Calculated properties

r2SCAN+DMFT at 600 K with a fixed double counting run on TmNiSn (Pnma, #62) (remark: 4f levels left out) finished: magnetic ions' share of the states at the poorer edge of the gap by DMFT, taken as 0 if there is no gap or a wide band sets it = 0.00 %, electronic heat capacity coefficient by DMFT = 4.14 mJ/(mol K²)
r2SCAN+rVV10 run on MnCr3Se8 (R-3m, #166) finished: energy above hull = 35 meV/atom, cohesive energy = 3.68 eV/atom, states at Fermi level = 0.42 per eV per atom, unenhanced Sommerfeld coefficient = 12.0 mJ/(mol K²), density = 5.56 g/cm³
r2SCAN meta-GGA run on Ca3Mg5 (Cmmm, #65) finished: energy above hull = 93 meV/atom, cohesive energy = 1.88 eV/atom, states at Fermi level = 0.66 per eV per atom, unenhanced Sommerfeld coefficient = 12.56 mJ/(mol K²), density = 1.73 g/cm³
r2SCAN meta-GGA run on DyWB4 (Pbam) finished: isochoric heat capacity (50 K) = 13.2 J/(mol K), isochoric heat capacity (100 K) = 35.4 J/(mol K), isochoric heat capacity (200 K) = 70.8 J/(mol K), isochoric heat capacity (298 K) = 97.8 J/(mol K), isochoric heat capacity (600 K) = 132.0 J/(mol K), isochoric heat capacity (1000 K) = 142.8 J/(mol K)
PBEsol+DMFT run on Zr3Ni2Ga (P4/mmm, #123) finished: electronic heat capacity coefficient γ = 14.448 mJ/(mol K²)
r2SCAN meta-GGA run on LaY3In2 (Pmc21, #26) finished: energy above hull = 14 meV/atom, cohesive energy = 4.00 eV/atom, states at Fermi level = 0.75 per eV per atom, unenhanced Sommerfeld coefficient = 10.68 mJ/(mol K²), density = 5.95 g/cm³
r2SCAN meta-GGA run on HfTi5In4 (P4/mmm) finished: energy above hull = 35 meV/atom, cohesive energy = 4.14 eV/atom, states at Fermi level = 0.46 per eV per atom, unenhanced Sommerfeld coefficient = 11.0 mJ/(mol K²), density = 7.49 g/cm³, formation energy with spin-orbit coupling = -0.210 eV/atom
r2SCAN+rVV10 run on BiNiSe (P3m1) finished: energy above hull = 37 meV/atom, cohesive energy = 3.63 eV/atom, states at Fermi level = 0.42 per eV per atom, unenhanced Sommerfeld coefficient = 2.97 mJ/(mol K²), density = 9.25 g/cm³, formation energy with spin-orbit coupling = -0.223 eV/atom
r2SCAN meta-GGA run on Y2GeS (I41/amd, #141) finished: energy above hull = 0.0 meV/atom, cohesive energy = 5.50 eV/atom, states at Fermi level = 0.14 per eV per atom, unenhanced Sommerfeld coefficient = 1.28 mJ/(mol K²), density = 4.99 g/cm³
r2SCAN meta-GGA run on Zr2Al3 (P4/m, #83) finished: energy above hull = 61 meV/atom, cohesive energy = 4.95 eV/atom, states at Fermi level = 0.50 per eV per atom, unenhanced Sommerfeld coefficient = 5.90 mJ/(mol K²), density = 4.71 g/cm³; vs experiment: Zr2Al3 (Fdd2): density 4.7 g/cm³ (X-ray density)
r2SCAN meta-GGA run on TiV4Ga (Cmmm) finished: energy above hull = 73 meV/atom, cohesive energy = 4.51 eV/atom, states at Fermi level = 0.62 per eV per atom, unenhanced Sommerfeld coefficient = 8.82 mJ/(mol K²), density = 6.12 g/cm³
PBEsol+DMFT run on Sc4PdPt3 (R-3m, #166), on the lattice of Sc4PdNi3 finished: electronic heat capacity coefficient γ = 11.944 mJ/(mol K²)
PBEsol+DMFT run on Co7In (Fm-3m, #225) finished: electronic heat capacity coefficient γ = 105.84 mJ/(mol K²)
GGA-PBEsol run on ordered In0.5Ga0.5Se (R3m, #160) finished: lowest optical phonon at the zone centre (negative if imaginary) = 70.77 cm⁻¹, heat capacity at constant pressure at 300 K = 51.02 J/(mol K), entropy at 298.15 K = 87.90 J/(mol K)
r2SCAN+rVV10 run on KMgIrCl6 (P-31c, #163) finished: isochoric heat capacity (50 K) = 63.0 J/(mol K), isochoric heat capacity (100 K) = 128.7 J/(mol K), isochoric heat capacity (200 K) = 188.1 J/(mol K), isochoric heat capacity (298 K) = 206.1 J/(mol K), isochoric heat capacity (600 K) = 219.6 J/(mol K), isochoric heat capacity (1000 K) = 223.2 J/(mol K)
PBEsol+DMFT run on HfMo2N2 (Immm, #71), on the lattice of HfTi2N2 finished: electronic heat capacity coefficient γ = 5.595 mJ/(mol K²)
r2SCAN meta-GGA run on Sc8O3N5 (R-3m, #166) finished: energy above hull = 0.0 meV/atom, cohesive energy = 6.69 eV/atom, states at Fermi level = 0.24 per eV per atom, unenhanced Sommerfeld coefficient = 9.0 mJ/(mol K²), density = 4.43 g/cm³
r2SCAN meta-GGA run on Nb6Zn7 (R-3m, #166) finished: energy above hull = 0.0 meV/atom, cohesive energy = 3.97 eV/atom, states at Fermi level = 0.35 per eV per atom, unenhanced Sommerfeld coefficient = 10.8 mJ/(mol K²), density = 8.40 g/cm³
r2SCAN meta-GGA run on Fe79Si5P16 glass (remark: a learned potential made the glass) finished: vibrational entropy at 300 K = 3.39 k_B per atom, zero-point energy = 40.3 meV/atom
r2SCAN+rVV10 run on GeAsTe3 (P-31m, #162) finished: isochoric heat capacity (50 K) = 64.5 J/(mol K), isochoric heat capacity (100 K) = 98.0 J/(mol K), isochoric heat capacity (200 K) = 116.0 J/(mol K), isochoric heat capacity (298 K) = 120.5 J/(mol K), isochoric heat capacity (600 K) = 123.5 J/(mol K), isochoric heat capacity (1000 K) = 124.5 J/(mol K)
r2SCAN meta-GGA run on Ag5BiS5 (C2/m, #12) finished: energy above hull = 83 meV/atom, cohesive energy = 2.96 eV/atom, states at Fermi level = 0.37 per eV per atom, unenhanced Sommerfeld coefficient = 9.7 mJ/(mol K²), density = 6.59 g/cm³, formation energy with spin-orbit coupling = -0.075 eV/atom
PBEsol+DMFT run on Sc2Co3Si (P63/mmc, #194), (10-10)-oriented surface, 8.6 Å film finished: electronic heat capacity coefficient γ = 22.074 mJ/(mol K²)
PBEsol+DMFT run on IrMn (P4/mmm) finished: electronic heat capacity coefficient γ = 21.70 mJ/(mol K²)
r2SCAN+U run on FrNiCoF6 (Imma, #74) finished: isochoric heat capacity (50 K) = 53.1 J/(mol K), isochoric heat capacity (100 K) = 106.2 J/(mol K), isochoric heat capacity (200 K) = 167.4 J/(mol K), isochoric heat capacity (298 K) = 193.5 J/(mol K), isochoric heat capacity (600 K) = 216.0 J/(mol K), isochoric heat capacity (1000 K) = 221.4 J/(mol K)
PET-MAD, harmonic, on a structure that the potential relaxed and DFT didn't run on Sc4Mg3Ag3 (P4mm, #99) finished: ratio of the lowest phonon gap's upper edge to its lower (1 if there is no gap) by a learned potential = 1, zero-point energy by a learned potential = 27.7 meV per atom, vibrational entropy at 298 K by a learned potential = 372 J/(mol K)
PET-OMAD, anharmonic (SCPH), at 300 K, on a structure that the potential relaxed and DFT didn't run on Ag2Mg5Cd3I12Br6 (P321, #150), temperature: 300 finished: volume at 300 K by SCPH in a learned potential = 31.72 Å³ per atom, vibrational entropy at 300 K by SCPH in a learned potential = 1330 J/(mol K)
r2SCAN meta-GGA run on Zr65Au13Ni12Si10 glass (remark: a learned potential made the glass) finished: states at Fermi level = 0.89 per eV per atom, bare Sommerfeld coefficient = 2.5 ×10⁻⁴ k_B/K per atom
r2SCAN meta-GGA run on TbMn2Si2 (I4/mmm, #139) finished: isochoric heat capacity (50 K) = 23.5 J/(mol K), isochoric heat capacity (100 K) = 62.0 J/(mol K), isochoric heat capacity (200 K) = 99.5 J/(mol K), isochoric heat capacity (298 K) = 112.0 J/(mol K), isochoric heat capacity (600 K) = 121.5 J/(mol K), isochoric heat capacity (1000 K) = 123.5 J/(mol K)
harmonic phonons in HSE06 (as a correction to r2SCAN's) run on orthorhombic ZnSiN2 (Pna21, #33) finished: vibrational entropy at 298 K by HSE06 = 53.6 J/(mol K), harmonic heat capacity at 298 K by HSE06 = 62.4 J/(mol K), ratio of the lowest phonon gap's upper edge to its lower (1 if there is no gap) by HSE06 = 1.22, highest phonon at Γ without the LO shift by HSE06 = 959 cm⁻¹, most imaginary phonon (negative, or 0 if there is none) by HSE06 = 0 cm⁻¹, lowest optical phonon at Γ (negative if imaginary) by HSE06 = 147 cm⁻¹
r2SCAN meta-GGA run on Ti3In (Pm-3n, #223) finished: energy above hull = 18 meV/atom, cohesive energy = 4.29 eV/atom, states at Fermi level = 1.12 per eV per atom, unenhanced Sommerfeld coefficient = 10.60 mJ/(mol K²), density = 5.94 g/cm³
PBEsol+DMFT run on LaTi2MgC (P4/mmm) finished: electronic heat capacity coefficient γ = 19.785 mJ/(mol K²)
r2SCAN meta-GGA run on Mn (P4132) finished: energy above hull = 21 meV/atom, cohesive energy = 3.21 eV/atom, states at Fermi level = 0.32 per eV per atom, unenhanced Sommerfeld coefficient = 0.77 mJ/(mol K²), density = 6.39 g/cm³; vs experiment: density 7.325 g/cm³ (β, cubic, A13, high-temperature phase, actual measurement temperature unclear); Mn (I-43m): cohesive energy 283.3 kJ/mol; Mn (α, I-43m): Sommerfeld coefficient 13.8 mJ/(mol K²)